Computed values

r2SCAN run on Pd14SnSb (space group P4/mmm) finished: 4d orbital population per Pd atom (occupied states) = 9.3, band center ε_4d − EF of occupied Pd states = -2.56 eV, 5s orbital population per Sn atom (occupied states) = 1.3, band center ε_5s − EF of occupied Sn states = -8.30 eV, 5p orbital population per Sn atom (occupied states) = 2.4, band center ε_5p − EF of occupied Sn states = -4.31 eV
r2SCAN run on Pd12Al3Bi (space group No. 123) finished: 6p orbital population per Bi atom (occupied states) = 2.9, band center ε_6p − EF of occupied Bi states = -4.64 eV
r2SCAN run on Ca3AuIn3Si2 (space group P-62m) finished: 5d orbital population per Au atom (occupied states) = 9.6, band center ε_5d − EF of occupied Au states = -5.22 eV, 5s orbital population per In atom (occupied states) = 1.2, band center ε_5s − EF of occupied In states = -6.11 eV, 5p orbital population per In atom (occupied states) = 2.5, band center ε_5p − EF of occupied In states = -3.34 eV
r2SCAN run on CrMnFeSi (space group No. 216) finished: 3d orbital population per Cr atom (occupied states) = 5.1, band center ε_3d − EF of occupied Cr states = -2.70 eV, 3d orbital population per Mn atom (occupied states) = 6.1, band center ε_3d − EF of occupied Mn states = -2.13 eV, 3d orbital population per Fe atom (occupied states) = 7.0, band center ε_3d − EF of occupied Fe states = -2.10 eV
r2SCAN+rVV10 run on C15H13ClN2O2S (space group P-1) finished: 2p orbital population per N atom (occupied states) = 3.5, DOS-weighted average of E − E_VBM over occupied N 2p states = -6.38 eV, 3p orbital population per S atom (occupied states) = 4.4, DOS-weighted average of E − E_VBM over occupied S 3p states = -1.57 eV, 3p orbital population per Cl atom (occupied states) = 5.0, DOS-weighted average of E − E_VBM over occupied Cl 3p states = -3.55 eV
r2SCAN+rVV10 run on Ta3SBr4Cl3 (space group P3m1) finished: 5d orbital population per Ta atom (occupied states) = 3.7, DOS-weighted average of E − E_VBM over occupied Ta 5d states = -2.78 eV, 3p orbital population per S atom (occupied states) = 4.3, DOS-weighted average of E − E_VBM over occupied S 3p states = -3.41 eV, 4p orbital population per Br atom (occupied states) = 5.3, DOS-weighted average of E − E_VBM over occupied Br 4p states = -3.59 eV
r2SCAN+rVV10 run on Rb2Ce2CdSe6 (space group No. 12) finished: 4p orbital population per Rb atom (occupied states) = 6.0, DOS-weighted average of E − E_VBM over occupied Rb 4p states = -10.23 eV, 5d orbital population per Ce atom (occupied states) = 2.1, 4f orbital population per Ce atom (occupied states) = 1.0, DOS-weighted average of E − E_VBM over occupied Ce 4f states = -0.52 eV, 4d orbital population per Cd atom (occupied states) = 10
r2SCAN run on MnNi9Ga2 (space group P4/mmm) finished: 4p orbital population per Ga atom (occupied states) = 2.6, band center ε_4p − EF of occupied Ga states = -4.34 eV
r2SCAN run on TaCoIrAl (space group No. 216) finished: 5d orbital population per Ta atom (occupied states) = 4.0, DOS-weighted average of E − E_VBM over occupied Ta 5d states = -3.58 eV, 3d orbital population per Co atom (occupied states) = 7.8, DOS-weighted average of E − E_VBM over occupied Co 3d states = -2.60 eV, 5d orbital population per Ir atom (occupied states) = 8.0, DOS-weighted average of E − E_VBM over occupied Ir 5d states = -4.05 eV
r2SCAN run on Rh2ZnGa (space group No. 123) finished: 4d orbital population per Rh atom (occupied states) = 8.6, band center ε_4d − EF of occupied Rh states = -2.40 eV, 3d orbital population per Zn atom (occupied states) = 10, band center ε_3d − EF of occupied Zn states = -6.98 eV, 4s orbital population per Ga atom (occupied states) = 1.0, band center ε_4s − EF of occupied Ga states = -7.56 eV
r2SCAN+rVV10 run on C6H16Cl2N2O3 (space group No. 4) finished: 2p orbital population per C atom (occupied states) = 2.7, DOS-weighted average of E − E_VBM over occupied C 2p states = -5.19 eV, 1s orbital population per H atom (occupied states) = 0.6, DOS-weighted average of E − E_VBM over occupied H 1s states = -5.78 eV, 2p orbital population per O atom (occupied states) = 4.7, DOS-weighted average of E − E_VBM over occupied O 2p states = -3.59 eV
r2SCAN+rVV10 run on GaICl (space group No. 12) finished: 4s orbital population per Ga atom (occupied states) = 1.1, DOS-weighted average of E − E_VBM over occupied Ga 4s states = -6.38 eV, 4p orbital population per Ga atom (occupied states) = 1.7, 5p orbital population per I atom (occupied states) = 5.0, DOS-weighted average of E − E_VBM over occupied I 5p states = -2.10 eV, 3p orbital population per Cl atom (occupied states) = 5.4
r2SCAN+rVV10 run on C10H5FO3 (space group No. 2) finished: 2p orbital population per F atom (occupied states) = 5.3, DOS-weighted average of E − E_VBM over occupied F 2p states = -5.67 eV
r2SCAN run on Mn2CoGaC (space group No. 123) finished: 3d orbital population per Mn atom (occupied states) = 5.6, band center ε_3d − EF of occupied Mn states = -3.06 eV, 3d orbital population per Co atom (occupied states) = 7.7, band center ε_3d − EF of occupied Co states = -2.46 eV, 4s orbital population per Ga atom (occupied states) = 1.3, band center ε_4s − EF of occupied Ga states = -7.67 eV
r2SCAN run on HfZr2Ir2CuAl3 (space group No. 38) finished: 5d orbital population per Hf atom (occupied states) = 3.0, band center ε_5d − EF of occupied Hf states = -3.03 eV, 4d orbital population per Zr atom (occupied states) = 3.0, band center ε_4d − EF of occupied Zr states = -2.83 eV, 5d orbital population per Ir atom (occupied states) = 8.0, band center ε_5d − EF of occupied Ir states = -3.31 eV
r2SCAN run on Ca2ScAu4Ga3 (space group P-4m2) finished: 4p orbital population per Ga atom (occupied states) = 2.8, band center ε_4p − EF of occupied Ga states = -2.93 eV
r2SCAN run on TaNb4Sb4 (space group No. 87) finished: 5d orbital population per Ta atom (occupied states) = 3.9, band center ε_5d − EF of occupied Ta states = -1.98 eV, 4d orbital population per Nb atom (occupied states) = 4.5, band center ε_4d − EF of occupied Nb states = -2.17 eV, 5s orbital population per Sb atom (occupied states) = 1.5, band center ε_5s − EF of occupied Sb states = -9.69 eV
r2SCAN run on Sc5Rh4Ir (space group No. 123) finished: 3d orbital population per Sc atom (occupied states) = 1.8, band center ε_3d − EF of occupied Sc states = -2.82 eV, 4d orbital population per Rh atom (occupied states) = 8.4, band center ε_4d − EF of occupied Rh states = -2.96 eV, 5d orbital population per Ir atom (occupied states) = 8.1, band center ε_5d − EF of occupied Ir states = -3.22 eV
r2SCAN+rVV10 run on La2CoNi (space group R3m) finished: 3d orbital population per Ni atom (occupied states) = 8.8, band center ε_3d − EF of occupied Ni states = -2.16 eV
r2SCAN+U run on CoIrAsO6 (space group P-31c) finished: 4p orbital population per As atom (occupied states) = 1.1, band center ε_4p − EF of occupied As states = -7.00 eV, 2p orbital population per O atom (occupied states) = 4.9, band center ε_2p − EF of occupied O states = -4.42 eV
r2SCAN+rVV10 run on Rb2KAsBr6 (space group No. 225) finished: 4p orbital population per As atom (occupied states) = 2.4, 4p orbital population per Br atom (occupied states) = 5.5, DOS-weighted average of E − E_VBM over occupied Br 4p states = -1.45 eV
r2SCAN run on CaLa2NiPt8 (space group No. 166) finished: 5d orbital population per La atom (occupied states) = 2.2, band center ε_5d − EF of occupied La states = -3.37 eV, 4f orbital population per La atom (occupied states) = 0.2, band center ε_4f − EF of occupied La states = -2.47 eV, 3d orbital population per Ni atom (occupied states) = 8.8, band center ε_3d − EF of occupied Ni states = -1.76 eV
r2SCAN run on Hf3IrGa3 (space group No. 63) finished: 4p orbital population per Ga atom (occupied states) = 2.4, band center ε_4p − EF of occupied Ga states = -3.29 eV
r2SCAN+rVV10 run on Rb2LiTlBr5 (space group No. 36) finished: 4p orbital population per Rb atom (occupied states) = 6.0, DOS-weighted average of E − E_VBM over occupied Rb 4p states = -9.98 eV, 6s orbital population per Tl atom (occupied states) = 1.6, DOS-weighted average of E − E_VBM over occupied Tl 6s states = -4.83 eV, 6p orbital population per Tl atom (occupied states) = 1.2, 4p orbital population per Br atom (occupied states) = 5.6